First-principles data

According to PET-OMAD-S+D3(BJ) (machine-learned potential), In4SeS3 (P3m1) has a unit cell volume of 203.0 Å³, a number of atoms in the cell of 8 and a volume per atom of 25.38 Å³.

According to optB88-vdW, Ca2HfGeO6 (I4/m) has a volume of the conventional unit cell of 238.6 Å³ and a number of atoms in the cell of 20.

According to revTPSS, Ag5AuSn2 (Amm2) has a volume of the conventional unit cell (16 atoms) of 290.8 Å³.

According to PET-MAD-S 1.6 (machine-learned potential), Al2PAs (Cm) has a cell volume V of 347.0 Å³ and a number of formula units Z of 4.

At the GGA-PBEsol level, RbNaH2O2 (Pm) shows a unit cell volume of 94.16 Å³ and a number of formula units Z of 1.

At the HSE level, VCr7 (P4/mmm) shows a unit cell volume of 90.36 Å³ and a number of formula units Z of 1.

According to r²SCAN, RbNa5P2 (P3m1) has a unit cell volume of 216.0 Å³, a number of formula units Z of 1 and a volume per atom of 27.00 Å³.

At the PET-MAD-S 1.6 (machine-learned potential) level, LiAg3Cl4 (C2/m) shows a volume of the unit cell of 326.9 Å³ and a number of atoms in the cell of 16.

At the r²SCAN level, Ni4Ga2Ge5 (R-3m) shows a volume of the conventional unit cell (hexagonal axes) of 480.8 Å³ and a number of atoms in the cell of 33.

At the SCAN+rVV10 level, Cu3Li (Pm-3m) shows a conventional cell volume of 45.03 Å³ and a number of atoms in the cell of 4.

According to GGA-PBEsol, WCu (Pmma) has a unit cell volume (Z = 2) of 54.49 Å³ and a volume per atom of 13.62 Å³.

At the EAM (force field) level, Ti4AgAl5 (P4/mmm) shows a conventional cell volume of 173.5 Å³, a number of formula units Z of 1 and a volume per atom of 17.35 Å³.